First-principles data

r2SCAN+U+rVV10 run on RbTlMn2Br6 [C2/c, No. 15] finished: unit-cell volume = 1363 Å³, number of formula units Z = 4, volume per atom = 34.07 Å³
MACE-MPA-0 (machine-learned potential) run on PtRu3 [P-6m2, No. 187] finished: unit-cell volume (Z = 1) = 57.05 Å³
DFT-LDA run on AlScO3 [Pm-3m, No. 221] finished: unit-cell volume = 45.86 Å³, number of atoms in the cell = 5
BLYP+U run on Sr2TiSnO6 [P4/mmm, No. 123] finished: unit-cell volume (10 atoms) = 135.6 Å³, volume per atom = 13.56 Å³
r2SCAN meta-GGA run on LaMgPd [Pmma, No. 51] finished: unit-cell volume = 440.3 Å³, number of formula units Z = 6
r2SCAN meta-GGA run on HfTa4CN3 [Cm] finished: unit-cell volume (Z = 2) = 214.9 Å³
r2SCAN meta-GGA run on Mg2Sc2Cd3Zn [P-4m2] finished: unit-cell volume = 160.6 Å³, number of formula units Z = 1
PET-OMat-S (machine-learned potential) run on ScPtNiCu [Pmmm] finished: unit-cell volume = 57.01 Å³, number of atoms in the cell = 4
PET-OMAD-S (machine-learned potential) run on AlB2-type NbB2 finished: unit-cell volume = 27.33 Å³, number of atoms in the cell = 3, volume per atom = 9.111 Å³
PET-OMat (a learned potential that was trained on PBE), at its own relaxed structure and not DFT's run on ZrAu2 [I4/mmm, No. 139] finished: unit-cell volume = 114.2 Å³, number of atoms in the cell = 6
DFT (PBEsol) run on Pd2AuZn [Fm-3m, No. 225] finished: unit-cell volume (Z = 4) = 239.0 Å³
r2SCAN meta-GGA run on Zr3MoSi2 [Cmmm, No. 65] finished: unit-cell volume = 215.9 Å³, number of formula units Z = 2